BaAg2Zn3 (C2/m)
functional: r²SCAN
partial DOS of Ba 5d states at E_F per eV and Ba atom: 0.75
partial DOS of Ag 4d states at E_F per eV and Ag atom: 0.036
partial DOS of Zn 3d states at E_F per eV and Zn atom: 0.005